{"formula": "WC-type niobium(III) nitride", "case": "at 300 kelvin", "xc": "r2SCAN", "remark": "metallic, and in good metals electrons carry most of the heat; the lattice part leaves out scattering by electrons, so may be too high", "electronic thermal conductivity at 300 K from the Wiedemann–Franz law (PBEsol) [W m-1 K-1]": 24, "phonon thermal conductivity (κph) [W m-1 K-1]": 180, "monoisotopic lattice thermal conductivity [W m-1 K-1]": 180, "polycrystalline lattice thermal conductivity (100 nm grain size) [W m-1 K-1]": 56, "lattice heat diffusivity [mm²/s]": 66, "isochoric heat capacity Cv [MJ/(m³ K)]": 2.79, "specific-heat-weighted anharmonic phonon linewidth in percent of frequency": 0.20, "expt.": "NbN (phase not stated): thermal conductivity = 4.2 W/(m K) (approximate value)"}
{"formula": "CeGa2Al2", "sg": "I4/mmm", "xc": "r2SCAN", "number of electrons in occupied 4p states per Ga atom": 2.3, "Ga 4p-band center vs. EF (occupied states) [eV]": -3.38, "number of electrons in occupied 3p states per Al atom": 1.9, "Al 3p-band center vs. EF (occupied states) [eV]": -4.12}
{"formula": "Mg2BrI3", "sg": "No. 6", "case": "ε_[010] = +3%, uniaxial", "xc": "MACE-MPA-0+D3(BJ) (machine-learned potential)", "lowest optical phonon frequency at Γ (imaginary shown as negative) [cm⁻¹]": 61.00}
{"formula": "hexagonal UPt3", "case": "pair of Pt_U and U_Pt antisite defects, charge: 0", "xc": "r2SCAN", "close anti-site pair energy [eV]": 3.64}
{"formula": "LaCuSnSe3", "sg": "No. 11", "xc": "r2SCAN+rVV10", "distance to the convex hull [meV per atom]": 76, "cohesive energy (E_coh) [eV atom⁻¹]": 4.45, "mass density [g cm⁻³]": 5.96, "formation energy with SOC [eV atom⁻¹]": -1.128}
{"formula": "K2InTiBr6", "sg": "No. 2", "xc": "r2SCAN+U+rVV10 shifted to the HSE06 gap", "real part of the refractive index at 589 nm with the electric field 18° off the b axis": 2.14, "index of refraction at 20° to the a-axis for a wavelength of 589 nm": 2.20, "refractive index at 45° from [001] at a wavelength of 589 nm": 2.20}
{"formula": "wurtzite-stannite Cu2MgSiS4", "case": "Er on Cu's site, in the growth that favours it most", "xc": "r2SCAN with HSE06 band edges", "formation energy (charge +2, Fermi level at VBM) [eV]": 0.93, "formation energy (charge +1, Fermi level at VBM) [eV]": 2.81, "formation energy (charge 0, Fermi level at VBM) [eV]": 4.37, "formation energy (charge -1, Fermi level at VBM) [eV]": 7.14, "formation energy (charge -2, Fermi level at VBM) [eV]": 9.56, "formation energy (charge -3, Fermi level at VBM) [eV]": 13.22}
{"formula": "FeIr4CuGa2", "sg": "No. 123", "xc": "r2SCAN", "G-modulus [GPa]": 100, "Young's modulus E [GPa]": 266, "Poisson's ratio ν": 0.33, "mass density [g cm⁻³]": 15.8, "bulk modulus (K) [GPa]": 255, "elastic anisotropy index Aᵁ": 0.61}
{"formula": "double perovskite Ca2FeOsO6(0 1 0)", "sg": "No. 14", "case": "outermost layer half a plane of O, subsurface half a plane of O, Ca, O, FeOs, O, Ca, 2 O, 2 O and Ca", "xc": "r2SCAN+U", "calculated electronic band gap of the surface [eV]": 0.61}
{"formula": "Ag2NiAu", "sg": "No. 123", "case": "pressure: 6 GPa", "xc": "LDA", "average Fermi velocity [10⁵ m/s]": 5.151}
{"formula": "U2Mn", "sg": "No. 191", "xc": "vdW-DF-cx", "mean density of states in a window of roughly ±0.2 eV centred on EF [states/eV per atom]": 1.680, "average Fermi velocity [10⁵ m/s]": 2.025, "spin polarisation near the Fermi level [%]": 9.55, "largest local spin magnetic moment μ_spin [μB]": 1.396}
{"formula": "Y2TiPd9", "sg": "P4/mmm", "xc": "r2SCAN", "g(EF) [per eV per atom]": 0.32}
{"formula": "Li2AgNpCl8", "sg": "No. 2", "xc": "r2SCAN+U", "magnetization [T]": 0.073}
{"formula": "ScAlN2", "sg": "No. 26", "case": "N_Al", "xc": "r2SCAN with HSE06 band edges", "number of unpaired electrons in the +2 charge state": 0.00, "number of unpaired electrons in the 0 charge state": 0.00, "number of unpaired electrons in the -2 charge state": 0.00, "number of unpaired electrons in the -3 charge state": 1, "number of unpaired electrons in the -4 charge state": 0.00}
{"formula": "Zr2Rh2BiAs", "sg": "Pm", "xc": "r2SCAN", "nearest-neighbour bond length d(Zr–Rh) [angstrom]": 2.57, "nearest-neighbour bond length d(Rh–As) [angstrom]": 2.61, "nearest-neighbour bond length d(Rh–Bi) [angstrom]": 2.71}
{"formula": "Mn2PdO6", "sg": "No. 12", "xc": "r2SCAN+U+rVV10 and HSE06", "ε∞": 7.03, "vibrational part of the static dielectric constant": 6.35, "index of refraction": 2.65, "optical anisotropy Δn": 1.245, "reflectivity below the band gap": 0.205, "electronic polarizability volume [Å³ per formula unit]": 15.5}
{"formula": "BiGaO3", "sg": "Pmc21", "xc": "r2SCAN", "mean atoms-in-molecules (AIM) charge on Bi [e]": 1.93, "mean atoms-in-molecules (AIM) charge on Ga [e]": 1.98, "mean atoms-in-molecules (AIM) charge on O [e]": -1.30}
{"formula": "Na4LiIO6", "sg": "C2/m", "xc": "r2SCAN", "electron effective mass along a direction 7° from [101] [mₑ]": 0.48, "me*[010] [mₑ]": 0.63, "electron effective mass along a direction 6° from [10−1] [mₑ]": 0.64}
{"formula": "Fe3Ir8(0 1 0)", "sg": "No. 12", "case": "outermost layer Fe3Ir8, subsurface Fe3Ir8", "xc": "r2SCAN", "workfunction [eV]": 5.17}
{"formula": "Cd6Au", "sg": "No. 148", "xc": "SevenNet-l3i5 (machine-learned potential)", "lowest optical phonon frequency at Γ (imaginary shown as negative) [cm⁻¹]": 34.80}
{"formula": "Cu2HfSe3", "sg": "No. 12", "case": "H_i", "xc": "r2SCAN with HSE06 band edges", "transition level ε(+/-) measured from the VBM [eV]": 0.82, "transition level ε(+/-) measured down from the CBM [eV]": 0.45}
{"formula": "Ge4Se3S", "sg": "No. 2", "xc": "r2SCAN+rVV10", "G-modulus [GPa]": 21, "Young's modulus E [GPa]": 51}
{"formula": "Li6WN4 (lithium nitridotungstate)", "sg": "No. 137", "xc": "HSE06", "ε∞": 4.38, "index of refraction": 2.09, "optical anisotropy Δn": 0.140, "reflectivity below the band gap": 0.125, "electronic polarizability volume [Å³ per formula unit]": 13.6}
{"formula": "PdHg2", "sg": "No. 123", "xc": "r2SCAN", "volume per atom [Å3/atom]": 22.3}